DFT results

| formula | symmetry | functional | remark | result |
|---|---|---|---|---|
| Sr2Pd2Mn2SiGe3 | C2 | HSE06 hybrid DFT | doubtful | cell volume (20 atoms) 399.6 Å³; volume per atom 19.98 Å³ |
| Li3TeS3F | R3m, No. 160 | DFT (PBEsol) | - | unit cell volume (hexagonal axes) 485.1 Å³; number of atoms in the cell 24 |
| IrSbTe | Pmn2_1, No. 31 | PBE0-1/3 | - | unit cell volume 135.1 Å³; number of formula units Z 2 |
| HfTiMoZn | F-43m, No. 216 | AM05 | - | unit cell volume 261.9 Å³; number of atoms in the cell 16 |